First-principles data

r²SCAN+D3(BJ) run on cubic tetracyanoethylene (C6N4) in Pm-3m finished: transverse speed of sound in a polycrystal = 10.34 km/s, elastic Debye temperature = 1816 K
DFT-r2SCAN run on monoclinic PbCd5S2Se4 in Cm, neutral Pb self-interstitial, relative to the pure elements, supercell of 36 atoms finished: formation energy = 1.76 eV
DFT-r2SCAN run on orthorhombic BaSr2Ag4 in Immm finished: volume = 30.9 Å³ per atom
MACE-MPA-0 (machine-learned potential) run on orthorhombic MnGaAl in Amm2 finished: shear modulus (Hill average) = 54.41 GPa, Young's modulus (Hill average) = 134.7 GPa, Poisson's ratio (Hill average) = 0.238, longitudinal speed of sound in a polycrystal = 5.564 km/s, transverse speed of sound in a polycrystal = 3.263 km/s, elastic Debye temperature = 423.7 K
a learned potential run on amorphous Y-doped SiO₂ (24 cation % Y) finished: density = 2.868 g/cm³, number density = 68.381 atoms/nm³, mean coordination of the cations = 4.522
r²SCAN+rVV10 run on trigonal NaSbTeO6 in P312 finished: density = 5.19 g/cm³, energy above competing phases = -38 meV/atom, cohesive energy = 4.13 eV/atom
DFT-r2SCAN run on monoclinic Zr2Mn2C3 in C2/m finished: net magnetic moment = 0.00 μB per atom
r²SCAN+rVV10 and r²SCAN run on rhombohedral Mg4Se3S in R3m finished: largest shear thickness coupling k2 = 4.2 %, largest clamped film e31f = 0.27 C/m², largest harvesting figure = 1.3 GPa
DFT-HSE06 run on monoclinic Ca2CrNbO6 in P21/c (remark: not the ground state) finished: largest spin moment on one atom = 2.571 μB
DFT-r2SCAN run on Nb2AsP in Imm2 finished: electrons per atom (filled shells, Nb 4d) = 4.3, band centre from the Fermi level (filled shells, Nb 4d) = -2.70 eV, electrons per atom (filled shells, As 4s) = 1.4, band centre from the Fermi level (filled shells, As 4s) = -11.65 eV, electrons per atom (filled shells, As 4p) = 3.5, band centre from the Fermi level (filled shells, As 4p) = -3.79 eV
r²SCAN+rVV10 run on trigonal KYCdBr6 in P-31c finished: field gradient Vzz (Cd) = -0.37 ×10²¹ V/m², field gradient's asymmetry (Cd) = 0.00, field gradient Vzz (Br) = -12.3 ×10²¹ V/m², field gradient's asymmetry (Br) = 0.58, quadrupole coupling size (Br) = 92.1 MHz, highest NQR line (Br) = 48.6 MHz
DFT-r2SCAN run on hexagonal Ti6NiBi2 in P-62m finished: lowest optical phonon at the zone centre (negative if imaginary) = 81.75 cm⁻¹